{"formula": "SClF₈As", "sg": "P2₁", "xc": "r2SCAN+D4", "unit cell volume [Å³]": 340.8, "number of atoms in the cell": 22, "volume per atom [Å³]": 15.49}
{"formula": "Sr2CuO3", "sg": "Immm", "xc": "MS1", "unit cell volume (12 atoms) [Å³]": 177.7}
{"formula": "AuCu2Ag", "sg": "P4/mmm", "xc": "EAM (force field)", "unit cell volume [Å³]": 58.35, "number of atoms in the cell": 4}
{"formula": "AlLaLi₂O₄", "sg": "I4̄2m", "xc": "r2SCAN+D3(BJ)", "unit cell volume [Å³]": 177.4, "number of formula units Z": 2}